compound & space group & theory & result \\
\hline
Sn3PbSe2Te2 & I4/mmm & MACE-MPA-0 (machine-learned potential) & unit-cell volume (16 atoms) 495.4 Å³ \\
Cu2TeBr6 & R-3 & r2SCAN+D3(BJ) & unit cell volume (hexagonal axes) 755.6 Å³; number of atoms in the cell 27 \\